r²SCAN predicts that CaAl2N8H16 (Pc, No. 7) has a r2SCAN gap without the coupling of 3.81 eV.

r²SCAN predicts that Zr2ON2 (P1) has a r2SCAN gap without the coupling of 2.20 eV.